Computed values

compound  space group  case  theory  remark  density of electronic states g(E) within roughly 0.4 eV on either side of the Fermi level [states/eV per atom]
Ti<sub>2</sub>Co  Fd-3m  Sc incorporated on the Ti sublattice (Sc<sub>Ti</sub>) (6-fold site), sublattice concentration 1/16  DFT-r2SCAN  doubtful: the average over energy may be far from the value at the Fermi level itself, and can even change the other way  1.030